tetragonal STl in I4/mcm, #140 by r2SCAN+rVV10 → unit cell volume (16 atoms) 412.8 Å³
Ir7Sn in Fm-3m by HSE06 hybrid DFT → unit cell volume 466.4 Å³, number of atoms in the cell 32
Co₂NiSi₅Zr in P3m1, #156 by GFN1-xTB (tight binding) → volume of the unit cell 138.4 Å³, number of formula units Z 1
Ag₆AuLi in P4/mmm, #123 by r2SCAN meta-GGA → volume of the conventional unit cell 135.1 Å³, number of atoms in the cell 8, volume per atom 16.89 Å³